Calculated properties

Calculations on K2BiScTe4 (P2/m) with r2SCAN+rVV10 yield a vibrational contribution to the free energy at 50 K of 18 meV/atom, a vibrational contribution to the free energy at 100 K of 11 meV/atom, a vibrational contribution to the free energy at 200 K of -19 meV/atom, a vibrational contribution to the free energy at 298 K of -60 meV/atom, a vibrational contribution to the free energy at 600 K of -230 meV/atom and a vibrational contribution to the free energy at 1000 K of -516 meV/atom.
With r²SCAN, we obtain for BiAlCrO6 (P4_2nm) a vibrational contribution to the free energy at 50 K of 74 meV/atom, a vibrational contribution to the free energy at 100 K of 73 meV/atom, a vibrational contribution to the free energy at 200 K of 66 meV/atom, a vibrational contribution to the free energy at 298 K of 53 meV/atom, a vibrational contribution to the free energy at 600 K of -22 meV/atom and a vibrational contribution to the free energy at 1000 K of -176 meV/atom.